monoclinic S2 Sn1 Sr1 [P2_1/c, No. 14]
functional: LDA
volume of the unit cell: 393.0 Å³
number of formula units Z: 4

cubic In1 O1 Ti3 [Pm-3m, No. 221]
functional: r2SCAN
conventional cell volume (5 atoms): 74.10 Å³

hcp ruthenium [P6_3/mmc, No. 194]
functional: PBEsol
unit-cell volume (2 atoms): 26.63 Å³

tetragonal Ag4 Mo1 Te4 [I-42m, No. 121]
functional: PBEsol
cell volume: 504.0 Å³
number of formula units Z: 2

tetragonal K1 Li1 S2 Zn1 [I-4m2, No. 119]
functional: r2SCAN
unit cell volume (Z = 2): 205.1 Å³

trigonal O6 Sb2 Ti1 [P3, No. 143]
functional: r2SCAN+D4
unit cell volume: 118.3 Å³
number of formula units Z: 1
volume per atom: 13.14 Å³

V3MoO6 [R3]
functional: r2SCAN
remark: doubtful
conventional cell volume (hexagonal axes): 308.0 Å³
number of atoms in the cell: 30

rhombohedral Hf3 O8 Sn1 [R-3m, No. 166]
functional: r2SCAN
volume of the unit cell (hexagonal axes): 385.5 Å³
number of formula units Z: 3
volume per atom: 10.71 Å³